Calculated properties

| Crystal | Space group | Theory | Remark | Magnetic moment per formula unit [μB] |
|---|---|---|---|---|
| MgCrF6 | R-3, No. 148 | DFT-HSE06 | - | 2.0 |
| YFe2Co2 | I4/mmm | DFT-PBE | - | 7.18 |
| Mo4Ir5Ge | P1, No. 1 | DFT-r2SCAN | - | 0.00 |
| RbK2TiCl6 | R-3, No. 148 | DFT-PBEsol | another spin order may be lower | 1.0 |
| Ti2Ta6V | C2/m, No. 12 | DFT-r2SCAN | - | 0.00 |
| Fe2CuGa | I4/mmm, No. 139 | DFT-r2SCAN | - | 5.10 |
| MnPd2Ga | Fm-3m, No. 225 | optPBE-vdW | another spin order may be lower | 4.07 |
| GaThSbO6 | P312 | BEEF-vdW | - | 0.00 |
| MnNi12Cu3 | P4/mmm, No. 123 | DFT-r2SCAN | - | 10.80 |
| FeCo3Pd3 | Imm2, No. 44 | DFT-r2SCAN | another spin order may be lower | 9.67 |
| CaLaNi4 | R-3m, No. 166 | DFT-r2SCAN | - | 0.00 |
| TbIn3F6 | R3 | DFT-r2SCAN | 4f moments left out | 0.00 |
| RbCrO2 | I-42d, No. 122 | DFT-r2SCAN | - | 3.0 |
| EuPd2Si2 | P4/nmm, No. 129 | DFT (LDA) | another spin order may be lower | 6.77 |
| CoAu4Cu5 | P3m1, No. 156 | SOGGA | another spin order may be lower | 1.79 |
| AuOCl | R-3, No. 148 | HSE06+D3 | - | 0.00 |
| PdCo3 | P-6m2, No. 187 | WC | - | 5.53 |
| Y4AuO4(PO4)3 | P1, No. 1 | DFT-r2SCAN | - | 0.00 |
| Gd3NiAlO7 | P63, No. 173 | DFT-r2SCAN | the magnetic order is undecided | 0.00 |
| NiY2SiO6 | R-3 | DFT-HSE06 | another spin order may be lower | 2.0 |
| PbBi2PdSe4 | R-3m, No. 166 | rev-vdW-DF2 | - | 0.00 |
| Th3Ir2AuGa3 | P-62m, No. 189 | DFT-r2SCAN | - | 0.00 |
| Ag2IrF8 | C2/m, No. 12 | r2SCAN+rVV10 | - | 3.00 |
| Sr6ScCr(BO3)6 | R-3 | r2SCAN+U | - | 3.00 |
| FeCu2Pt2Pd4 | Imm2, No. 44 | DFT-r2SCAN | another spin order may be lower | 4.66 |
| Cs2BaSrBi2 | P21/m, No. 11 | r2SCAN+rVV10 | - | 0.00 |
| Fe3Co4Si | Im-3m, No. 229 | DFT-r2SCAN | - | 15.62 |
| OsGe2 | C2/m, No. 12 | DFT-r2SCAN | - | 0.00 |
| SrCuTiH6 | F-43m | DFT-r2SCAN | another spin order may be lower | 0.99 |
| CaCo2O4 | Cmcm, No. 63 | DFT-r2SCAN | the magnetic order is undecided | 0.00 |
| Ru3Ir2Co | P-3m1, No. 164 | PW91 | another spin order may be lower | 1.36 |
| SrC2 | Pa-3, No. 205 | DFT-PBEsol | - | 0.00 |